First-principles data

When NaCl-type BaS(001) surface (12.9 Å thick) is calculated with DFT-r2SCAN, the surface electron affinity (EA) is 1.9 eV. Experiment gives BaS (cubic, Fm-3m) a surface electron affinity of 0.84 eV (800 K). When monoclinic Bi$_{3}$SbSeTe$_{5}$(010) surface (Cm) (6.5 Å thick) is calculated with DFT-PBE (remark: doubtful: the cell's symmetry or starting geometry may have kept it from a lower structure), the surface electron affinity (EA) is 3.9 eV. We ran DFT-PBE on 3R-CuInO$_{2}$(11-20) surface (5.0 Å thick) and found that its surface electron affinity (EA) is 4.4 eV. We ran DFT-PBE on a two-dimensional structure of MoS$_{2}$ (in-plane uniaxial ε = +0.8%, ⊥ shortest lattice translation) and found that its electron affinity (EA) is 4.3 eV. We ran DFT-PBEsol on monoclinic GeN$_{2}$OSi(010) surface (Cm) (7.5 Å thick) and found that its surface electron affinity (EA) is 4.8 eV. We ran PBE+D3(BJ) on a two-dimensional structure of InSe (bilayer, parallel stacking, Se over In) and found that its electron affinity (EA) is 4.6 eV. When a sheet of WMoS2Se2 (Cm) (2 layers) is calculated with HSE06@PBE (remark: doubtful), the surface electron affinity (EA) is 3.3 eV. We ran DFT-PBEsol on tetragonal O$_{3}$Y$_{2}$(001) surface (P-42$_{1}$c) (11.7 Å thick) and found that its surface electron affinity (EA) is 1.6 eV. In the lab, O3Y2 (Ia-3) shows a surface electron affinity of 1.84 eV. When a two-dimensional structure of monoclinic S$_{4}$Se$_{2}$W$_{3}$ (Cm) (thickness 1 layer) is calculated with PBE+D3(BJ) (remark: doubtful), the surface electron affinity (EA) is 3.3 eV. We ran HSEsol on orthorhombic Cs$_{2}$O(001) surface (Pnnm) (10.5 Å thick) and found that its surface electron affinity (EA) is 1.0 eV. Experiment gives Cs2O (R-3m) a surface electron affinity of 0.6 eV (n-type). We ran HSE06@PBE on the (11-20) surface of SnGeSSe (R3m) (6.0 Å film) and found that its surface electron affinity (EA) is 3.8 eV. We ran DFT-HSE06 on a two-dimensional structure of Ge$_{2}$S$_{5}$SbSc (uniaxially strained by -1% along a shortest lattice vector) (remark: doubtful) and found that its electron affinity (EA) is 5.6 eV. When a sheet of Mo2Te3S is calculated with DFT-PBEsol (remark: doubtful), the electron affinity (EA) is 3.6 eV. We ran DFT-HSE06 on a sheet of InAl2GaSe6 (remark: doubtful) and found that its electron affinity (EA) is 5.1 eV. When a two-dimensional structure of S$_{8}$Sn$_{3}$Zr (in-plane uniaxial ε = -0.75%, ⊥ shortest lattice translation) is calculated with PBE0@PBE, the electron affinity (EA) is 5.2 eV. When a sheet of Al2Ga2TeSeS2 is calculated with DFT-PBEsol (remark: doubtful), the electron affinity (EA) is 4.1 eV.